crystal; symmetry; theory; remark; result
tetragonal Mn2Bi; P4/nmm, tetragonal; HSE; not the ground state; "conventional cell volume 133.6 Å³; number of atoms in the cell 6"
orthorhombic InAl4AsSb4; Imm2, orthorhombic; HSE; -; "unit cell volume 580.7 Å³; number of formula units Z 2; volume per atom 29.04 Å³"
orthorhombic NiAu5; Cmmm, orthorhombic; EAM (force field); -; "unit cell volume (12 atoms) 192.7 Å³; volume per atom 16.06 Å³"
LaPdIn2Si; Imm2; vdW-DF3-opt2; -; cell volume V (10 atoms) 220.2 Å³
rock-salt AgBr; Fm-3m, cubic; HSE; -; "volume of the unit cell 198.8 Å³; number of formula units Z 4; volume per atom 24.85 Å³"
rhombohedral MgRh5; R32, rhombohedral; PET-OMat-S (machine-learned potential); -; volume of the unit cell (hexagonal axes, 18 atoms) 259.0 Å³
Mn3Ti3S8; R-3m; r²SCAN; -; "cell volume V (hexagonal axes) 810.2 Å³; number of atoms in the cell 42"
monoclinic BaSr3Au4Sn2; C2, monoclinic; SevenNet-l3i5 (machine-learned potential); -; unit cell volume (20 atoms) 589.0 Å³
In4NPAs2; P-42m; HSE12s; -; unit cell volume (8 atoms) 190.7 Å³
Ga3PSe3; Pmn21; r2SCAN+rVV10; -; "unit cell volume 325.9 Å³; number of atoms in the cell 14"
orthorhombic CdAlON; Pca21, orthorhombic; r²SCAN; -; "unit-cell volume (Z = 4) 203.5 Å³; volume per atom 12.72 Å³"
tetragonal Cd2SSe; P-4m2, tetragonal; rSCAN; -; "cell volume V 216.9 Å³; number of formula units Z 2"
Ruddlesden–Popper NaPrTiO4; -; r²SCAN; -; "volume of the unit cell 180.7 Å³; number of atoms in the cell 14"
orthorhombic MgPdAl3; Pnma, orthorhombic; r²SCAN; -; "conventional cell volume 351.8 Å³; number of atoms in the cell 20"
monoclinic Ag2CrInO4; C2/m, monoclinic; MACE-MPA-0 (machine-learned potential); not the ground state; unit cell volume (16 atoms) 224.0 Å³
tetragonal In2SiTe; I-42d, tetragonal; r2SCAN+rVV10; -; "unit cell volume 504.5 Å³; number of formula units Z 4"
Cs2NaSmBr6; Fm-3m; r2SCAN+rVV10; -; unit-cell volume (40 atoms) 1446 Å³
rhombohedral ordered Al0.5In1.5O3; R3, rhombohedral; MACE-MPA-0 (machine-learned potential); -; unit cell volume (hexagonal axes, 30 atoms) 357.0 Å³
tetragonal YSi2; -; r²SCAN; -; unit-cell volume (Z = 4) 230.2 Å³
rhombohedral Y2PS; R-3m, rhombohedral; r2SCAN+rVV10; -; "unit cell volume (hexagonal axes) 262.4 Å³; number of atoms in the cell 12"
rhombohedral GaAlS3; R32, rhombohedral; r2SCAN+D3(BJ); -; conventional cell volume (hexagonal axes, 30 atoms) 526.2 Å³
rhombohedral NiSe; R3m, rhombohedral; r²SCAN; -; unit cell volume (hexagonal axes, 18 atoms) 287.6 Å³
hexagonal LaCu2; P6/mmm, hexagonal; optB88-vdW; -; cell volume V (3 atoms) 62.40 Å³
beta-Cu2HgI4; -; SevenNet-l3i5 (machine-learned potential); -; "unit cell volume 483.6 Å³; number of formula units Z 2; volume per atom 34.54 Å³"